Simulation summary

Crystal & Symmetry & Functional & Result \\
\hline
tetragonal V$_{2}$Ni$_{6}$Cu & P4$_{2}$/mnm & r2SCAN & electrons per atom (filled shells, V 3d) 4.0; band centre from the Fermi level (filled shells, V 3d) -2.46 eV; electrons per atom (filled shells, Ni 3d) 8.8; band centre from the Fermi level (filled shells, Ni 3d) -2.18 eV; electrons per atom (filled shells, Cu 3d) 9.7; band centre from the Fermi level (filled shells, Cu 3d) -3.54 eV \\
trigonal IrPtSn$_{2}$ & P$\bar{3}$m1 & r2SCAN & electrons per atom (filled shells, Sn 5p) 2.5; band centre from the Fermi level (filled shells, Sn 5p) -3.85 eV \\
triclinic C$_{15}$H$_{8}$Cl$_{5}$NO & P$\bar{1}$ & r²SCAN+rVV10 & electrons per atom (filled shells, N 2p) 3.5; band centre from the valence band top (filled shells, N 2p) -3.55 eV; electrons per atom (filled shells, Cl 3p) 5.0; band centre from the valence band top (filled shells, Cl 3p) -3.83 eV \\
orthorhombic LaW$_{2}$B$_{6}$ & Immm & r2SCAN & electrons per atom (filled shells, La 5d) 2.0; band centre from the Fermi level (filled shells, La 5d) -3.96 eV; electrons per atom (filled shells, La 4f) 0.3; band centre from the Fermi level (filled shells, La 4f) -1.71 eV; electrons per atom (filled shells, W 5d) 4.8; band centre from the Fermi level (filled shells, W 5d) -4.01 eV \\
cubic La$_{4}$MgPd & F$\bar{4}$3m & r2SCAN & electrons per atom (filled shells, La 5d) 2.3; band centre from the Fermi level (filled shells, La 5d) -1.18 eV; electrons per atom (filled shells, La 4f) 0.1; band centre from the Fermi level (filled shells, La 4f) -1.26 eV; electrons per atom (filled shells, Pd 4d) 9.1; band centre from the Fermi level (filled shells, Pd 4d) -3.69 eV \\
Sc4PdPtCu2 & R-3m & r2SCAN & electrons per atom (filled shells, Sc 3d) 1.9; band centre from the Fermi level (filled shells, Sc 3d) -2.32 eV; electrons per atom (filled shells, Pd 4d) 9.3; band centre from the Fermi level (filled shells, Pd 4d) -3.75 eV; electrons per atom (filled shells, Pt 5d) 9.0; band centre from the Fermi level (filled shells, Pt 5d) -4.00 eV \\
tetragonal MgAg$_{3}$Au$_{4}$ & I4/mmm & r2SCAN & electrons per atom (filled shells, Ag 4d) 9.9; band centre from the Fermi level (filled shells, Ag 4d) -4.77 eV; electrons per atom (filled shells, Au 5d) 9.8; band centre from the Fermi level (filled shells, Au 5d) -4.56 eV \\
hexagonal CaLaCo$_{4}$Si$_{2}$ & P$\bar{6}$m2 & r2SCAN & electrons per atom (filled shells, Si 3p) 3.4; band centre from the Fermi level (filled shells, Si 3p) -3.62 eV \\
V2FeRuAs2 & Pm & r2SCAN & electrons per atom (filled shells, As 4s) 1.6; band centre from the valence band top (filled shells, As 4s) -11.96 eV; electrons per atom (filled shells, As 4p) 3.7; band centre from the valence band top (filled shells, As 4p) -4.29 eV \\
tetragonal CaMgPd$_{2}$ & P4/mmm & r2SCAN & electrons per atom (filled shells, Pd 4d) 9.7; band centre from the Fermi level (filled shells, Pd 4d) -2.97 eV \\
orthorhombic La$_{4}$Sb$_{3}$O$_{4}$ & Amm2 & r2SCAN & electrons per atom (filled shells, La 5d) 1.4; band centre from the Fermi level (filled shells, La 5d) -3.84 eV; electrons per atom (filled shells, La 4f) 0.2; band centre from the Fermi level (filled shells, La 4f) -3.13 eV; electrons per atom (filled shells, Sb 5s) 1.7; band centre from the Fermi level (filled shells, Sb 5s) -8.97 eV \\
triclinic Tl$_{2}$U$_{3}$O$_{8}$(TeO$_{3}$)$_{2}$ & P$\bar{1}$ & r2SCAN & electrons per atom (filled shells, U 5f) 2.5; band centre from the valence band top (filled shells, U 5f) -1.86 eV; electrons per atom (filled shells, Te 5s) 1.3; band centre from the valence band top (filled shells, Te 5s) -8.13 eV; electrons per atom (filled shells, Te 5p) 1.9; band centre from the valence band top (filled shells, Te 5p) -4.16 eV \\
C5H7N5O2S & P21/c & r²SCAN+rVV10 & electrons per atom (filled shells, N 2p) 3.2; band centre from the valence band top (filled shells, N 2p) -5.16 eV; electrons per atom (filled shells, S 3p) 1.4; band centre from the valence band top (filled shells, S 3p) -8.33 eV \\
trigonal Ta$_{2}$Ni$_{4}$Zn$_{3}$ & P$\bar{3}$m1 & r2SCAN & electrons per atom (filled shells, Ta 5d) 4.4; band centre from the Fermi level (filled shells, Ta 5d) -3.03 eV; electrons per atom (filled shells, Ni 3d) 8.9; band centre from the Fermi level (filled shells, Ni 3d) -2.34 eV; electrons per atom (filled shells, Zn 3d) 9.9; band centre from the Fermi level (filled shells, Zn 3d) -7.57 eV \\
trigonal K$_{3}$LiMn$_{2}$Cl$_{9}$ & P$\bar{3}$m1 & r²SCAN+U & electrons per atom (filled shells, K 3p) 6.0; band centre from the Fermi level (filled shells, K 3p) -12.52 eV; electrons per atom (filled shells, Mn 3d) 5.1; band centre from the Fermi level (filled shells, Mn 3d) -3.72 eV; electrons per atom (filled shells, Cl 3p) 5.7; band centre from the Fermi level (filled shells, Cl 3p) -2.36 eV \\
HfTa4Nb & P-3m1 & r2SCAN & electrons per atom (filled shells, Hf 5d) 3.1; band centre from the Fermi level (filled shells, Hf 5d) -1.75 eV; electrons per atom (filled shells, Ta 5d) 4.0; band centre from the Fermi level (filled shells, Ta 5d) -1.60 eV; electrons per atom (filled shells, Nb 4d) 4.3; band centre from the Fermi level (filled shells, Nb 4d) -1.65 eV \\